Compound, Symmetry, Method, Result
B2 LaMg, Pm-3m, r2SCAN+rVV10, unit cell volume (Z = 1) 62.18 Å³; volume per atom 31.09 Å³
MoTi2Se3Te3, P3m1, rev-vdW-DF2, unit cell volume 212.6 Å³; number of atoms in the cell 9
Zr3N, P-31c, r2SCAN, unit cell volume (Z = 4) 294.6 Å³
Cu2ZnO3, I-4m2, r2SCAN+U, unit cell volume 133.8 Å³; number of formula units Z 2; volume per atom 11.15 Å³
Hf3C2As2, R-3m, r2SCAN, unit cell volume (hexagonal axes) 319.8 Å³; number of formula units Z 3; volume per atom 15.23 Å³
NaHgTe, C2/m, PBEsol, unit cell volume (Z = 4) 378.2 Å³
LaAgS, P4/nmm, WC, unit cell volume 149.1 Å³; number of atoms in the cell 6
BiPtTiO6, P2_1/c, r2SCAN+rVV10, unit cell volume (36 atoms) 425.5 Å³
Sr2PdH4, I4/mmm, LDA, unit cell volume 192.8 Å³; number of formula units Z 2
Mg3Te2Se, Cc, HSEsol, unit cell volume (24 atoms) 730.6 Å³
LaNi4Ga, Cmmm, PET-OMat-S (machine-learned potential), unit cell volume (Z = 2) 178.2 Å³
ordered CuI0.5Br1.5, Imm2, r2SCAN, unit cell volume (12 atoms) 372.4 Å³
Mn2Ni5P7, Cmc21, PBE, unit cell volume 682.1 Å³; number of formula units Z 4
CaZn, Cmcm, PBEsol, unit cell volume 201.9 Å³; number of formula units Z 4; volume per atom 25.23 Å³
Ti5Cr, P4/mmm, PBEsol, unit cell volume (6 atoms) 93.77 Å³; volume per atom 15.63 Å³
PtTe2, Pa-3, WC, unit cell volume (12 atoms) 294.5 Å³
SrAg2Te2, P-3m1, HISS, unit cell volume 148.0 Å³; number of atoms in the cell 5
Hf2ZrNbN4, I-4m2, PBEsol, unit cell volume (Z = 2) 180.5 Å³
SrZn2N2, P2/m, PET-MAD-S 1.6 (machine-learned potential), unit cell volume 74.09 Å³; number of atoms in the cell 5
Hf3ScN4, Pm-3m, PET-OMAD-S (machine-learned potential), unit cell volume 90.16 Å³; number of atoms in the cell 8
NaBiTe2, I4_1/amd, PBEsol, unit cell volume (16 atoms) 504.8 Å³
Ba3Pb3Ta4S16, C2/m, PET-OMat-S (machine-learned potential), unit cell volume 1560 Å³; number of formula units Z 2
VMoS2Se2, R3m, rev-vdW-DF2, "unit cell volume (hexagonal axes, 18 atoms) 338.2 Å³"
KNaCu2O4, P2_1/m, r2SCAN+rVV10, unit cell volume (16 atoms) 235.2 Å³
Y2O2Cl5, Cmmm, r2SCAN, unit cell volume 477.8 Å³; number of atoms in the cell 18
sodium manganese dioxide (NaMnO2), C2/c, r2SCAN, unit cell volume 168.3 Å³; number of atoms in the cell 16
SnPtSe4, P2/m, PET-OMAD-S (machine-learned potential), unit cell volume (6 atoms) 141.7 Å³; volume per atom 23.62 Å³
SmPd2Pb, Pmma, r2SCAN, unit cell volume 176.9 Å³; number of atoms in the cell 8
ordered Ga0.5Al0.5P, P-4m2, PBE, unit cell volume 83.54 Å³; number of atoms in the cell 4
MgPd2Al, Fm-3m, PBEsol, unit cell volume (Z = 4) 234.9 Å³
RbSm2CuSe4, Cmcm, r2SCAN+rVV10, unit cell volume 861.4 Å³; number of atoms in the cell 32; volume per atom 26.92 Å³
V12Cu3Ni, I4/mmm, r2SCAN, unit cell volume 406.8 Å³; number of formula units Z 2